First-principles data

DFT (r2SCAN) gives Ta2TiSi2C5 [P3m1] (at 20 GPa) a density of states within about 0.2 eV of the Fermi level of 0.329 states/eV per atom. mBEEF predicts that V₂MoGe [Ama2] has a computed band gap of 0.00 eV. DFT (r2SCAN) gives Al₃ZnCa₃Si₂ [P6̄2m] a wavelength (dip in reflectance) of 420 nm and a reflectance (dip in reflectance) of 56 %. DFT (r2SCAN) predicts that the (110) FeRuTiGe surface [F4̄3m] (4.2 Å thick film) (remark: doubtful) has a mean distance to the nearest neighbour of 2.467 Å, a distance between the film's outermost nuclei of 2.373 Å and a shortest distance between two atoms of 2.428 Å. r2SCAN+rVV10 predicts that Pb₂BaRb₂S₄ [C2/m] has a field gradient Vzz (Rb) of -3.62 ×10²¹ V/m², a field gradient's asymmetry (Rb) of 0.02, a quadrupole coupling size (Rb) of 11.7 MHz, a highest NQR line (Rb) of 5.85 MHz, a field gradient Vzz (Ba) of -7.13 ×10²¹ V/m² and a field gradient's asymmetry (Ba) of 0.17. HSEsol predicts that Cs2SbOF5 [I4mm] has a computed smallest direct gap of 5.011 eV. DFT (PBEsol) gives InGa2Al3P6 [P3m1] (remark: doubtful) a static permittivity of 11.7. OFR2 predicts that Pb4GeTe5 [Immm] (remark: doubtful: it includes the strain energy of another functional's geometry) has an energy of formation of -0.35 eV/atom.